Simulation summary

Within DFT-r2SCAN, Sr2Pa(SH)S4 (Cmc21) is found to have a G-modulus of 22.5 GPa, an E-modulus of 56.7 GPa, a Poisson's ratio of 0.26, a density ρ of 4.41 g cm⁻³, a hydrostatic bulk modulus of 38.7 GPa and an AU of 0.43.

MgSc2O4 (Imma) was studied in r2SCAN+rVV10, where its G-modulus equals 66 GPa and its E-modulus equals 174 GPa.

SnMgAs2 (P-4m2, no. 115) was studied in DFT-r2SCAN, where its G-modulus equals 25 GPa and its E-modulus equals 65 GPa.

Within DFT-r2SCAN, ZnRh4La2Sb3 (P-4m2, no. 115) is found to have a G-modulus of 31.9 GPa, an E-modulus of 88.0 GPa, a Poisson's ratio of 0.38, a density ρ of 8.88 g cm⁻³, a hydrostatic bulk modulus of 122 GPa and an AU of 1.4.

Within DFT-r2SCAN, TaHfCa2As4 (P2/m, no. 10) is found to have a G-modulus of 57.0 GPa, an E-modulus of 140 GPa, a Poisson's ratio of 0.23, a density ρ of 7.02 g cm⁻³, a hydrostatic bulk modulus of 85.3 GPa and an AU of 0.78.

Within DFT-r2SCAN, CuMn3La4Si4B12 (C222, no. 21) is found to have a G-modulus of 101 GPa and an E-modulus of 239 GPa.

Zr3RhO (Cmcm) was studied in DFT-r2SCAN, where its G-modulus equals 75.7 GPa, its E-modulus equals 197 GPa, its Poisson's ratio equals 0.30, its density ρ equals 7.76 g cm⁻³, its hydrostatic bulk modulus equals 167 GPa and its AU equals 0.17.

Within DFT-r2SCAN, Sc2Ca2Si2O (I4/mmm, no. 139) is found to have a G-modulus of 55.0 GPa, an E-modulus of 133 GPa, a Poisson's ratio of 0.20, a density ρ of 2.81 g cm⁻³, a hydrostatic bulk modulus of 73.2 GPa and an AU of 0.31.